DFT results

Sc6Bi2SbS3 (No. 12), uniaxially strained by +1.6% along [010] by MACE-MPA-0 (machine-learned potential) => lowest q = 0 optical phonon frequency ν_opt (minus sign if imaginary) 65.83 1/cm
RbBeP (No. 187) by r²SCAN => lowest q = 0 optical phonon frequency ν_opt (minus sign if imaginary) 106.6 1/cm, κ_l,avg (300 K) 13.71 W/(m·K), phonon thermal conductivity κ_ph in the plane normal to c at 300 K 17.80 W/(m·K), lattice thermal conductivity κ_L along c at 300 K 5.531 W/(m·K), average κ_L at 300 K (isotopically pure) 13.75 W/(m·K)
Sr2PtPd3 (No. 166) by HSE06 => lowest q = 0 optical phonon frequency ν_opt (minus sign if imaginary) 68.53 1/cm
TaSiGe (No. 153) by BEEF-vdW => lowest q = 0 optical phonon frequency ν_opt (minus sign if imaginary) 87.14 1/cm